compound  space group  method  remark  result
LiPd4PBi2  P4/mmm, #123  DFT-PBEsol  -  conventional cell volume (8 atoms) 185.2 Å³; volume per atom 23.15 Å³
Sr3Nb2O7  I4/mmm, #139  DFT (r2SCAN)  -  volume of the unit cell (24 atoms) 335.8 Å³
BaCu2Ge  Pmmn, #59  DFT (r2SCAN)  -  unit-cell volume 174.2 Å³; number of formula units Z 2
HfTiGe  P4/nmm, #129  DFT-PBEsol  -  cell volume V 103.2 Å³; number of formula units Z 2
1T-NbS2  P-3m1  GFN1-xTB (tight binding)  doubtful: it relaxed to a cell whose proportions differ from the given one's by over 8%  unit cell volume (Z = 1) 46.02 Å³
CsSn2Cl6  Fm-3m, #225  r2SCAN+rVV10  -  volume of the unit cell (36 atoms) 1209 Å³
Li2Ca  P6222, #180  DFT (r2SCAN)  -  volume of the conventional unit cell 260.4 Å³; number of atoms in the cell 9
GaSc2N3  P-3m1  DFT-PBE  -  cell volume 65.35 Å³; number of formula units Z 1; volume per atom 10.89 Å³
HfSnS3Se  Cm, #8  PBE+D3(BJ)  -  unit cell volume (12 atoms) 276.7 Å³
Y2TiAl9  P-3m1  DFT (r2SCAN)  -  cell volume (12 atoms) 214.0 Å³
Ba2CaAg2S4  C2/m  MACE-MPA-0 (machine-learned potential)  -  conventional cell volume (Z = 2) 454.6 Å³
KSmSe2  R-3m  DFT-PBEsol  -  cell volume V (hexagonal axes, Z = 3) 354.6 Å³; volume per atom 29.55 Å³